Calculated properties

Q: What does DFT (PBEsol) give for CaBa2Te3 (P-3m1)?
A: The volume of the unit cell (6 atoms) is 228.5 Å³.

Task: estimate the r2SCAN meta-GGA result for CdMg2Te3 (Cmc21).
Answer: volume of the unit cell 822.9 Å³ and number of formula units Z 4

Task: estimate the DFT-LDA result for wurtzite-stannite Cu2MgSiSe4.
Answer: volume of the unit cell (Z = 2) 340.3 Å³ and volume per atom 21.27 Å³

Task: estimate the r2SCAN+U result for CoMn2F6 (C2/c).
Answer: volume of the unit cell 426.6 Å³ and number of atoms in the cell 36

Task: estimate the PET-OMAD-S (machine-learned potential) result for CuSbS2 (C2/c).
Answer: volume of the unit cell 637.7 Å³ and number of atoms in the cell 32

Q: What does r2SCAN+D3(BJ) give for Pt3HfSe6Te2 (P3m1)?
A: The volume of the unit cell (Z = 1) is 278.6 Å³ and the volume per atom is 23.21 Å³.

Q: What does r2SCAN+rVV10 give for TlScS2 (P63/mmc)?
A: The volume of the unit cell (Z = 2) is 182.4 Å³.

Task: estimate the mBEEF result for ScLaCN2O2 (P3m1).
Answer: volume of the unit cell 99.70 Å³ and number of atoms in the cell 7